Computed values

Calculations on La6Bi2SbSe3 (C2/m) with r2SCAN+rVV10 yield an occupied Se 4p band center relative to the Fermi level of -4.32 eV.
Calculations on La$_4$GeSbTe$_2$ (P2/m) with r2SCAN+rVV10 yield an occupied Te 5s band center relative to the Fermi level of -11.84 eV, a n(Te 5p) per atom summed over filled states of 4.5 and an occupied Te 5p band center relative to the Fermi level of -3.59 eV.
With r2SCAN+rVV10, we obtain for the barium scandium arsenide Ba$_2$ScAs$_2$ (Ibam) an occupied As 4p band center relative to the Fermi level of -2.87 eV.
Calculations on Hf2CBi2 (R-3m) with r2SCAN+rVV10 yield an occupied Bi 6p band center relative to the Fermi level of -2.98 eV.
Calculations on La$_2$Ru$_2$CP$_2$ (C2/m) with r2SCAN meta-GGA yield an occupied C 2p band center relative to the Fermi level of -4.36 eV, a n(P 3p) per atom summed over filled states of 3.5 and an occupied P 3p band center relative to the Fermi level of -4.27 eV.
Calculations on Ta$_2$CTeS (P3m1) with r2SCAN+rVV10 yield an occupied Te 5p band center relative to the Fermi level of -3.60 eV, a n(S 3p) per atom summed over filled states of 4.5 and an occupied S 3p band center relative to the Fermi level of -3.83 eV.
With r2SCAN meta-GGA, we obtain for Y$_4$C$_2$Te (Cmcm) an occupied Te 5p band center relative to the Fermi level of -4.43 eV.
Calculations on the lanthanum bismuth telluride La$_5$BiTe$_4$ (I4/mmm) with r2SCAN+rVV10 yield an occupied Bi 6p band center relative to the Fermi level of -2.43 eV, a n(Te 5s) per atom summed over filled states of 1.6, an occupied Te 5s band center relative to the Fermi level of -12.25 eV, a n(Te 5p) per atom summed over filled states of 4.4 and an occupied Te 5p band center relative to the Fermi level of -4.01 eV.
Calculations on KCe2S6 (Immm) with r2SCAN+rVV10 yield an occupied S 3p band center relative to the Fermi level of -3.24 eV.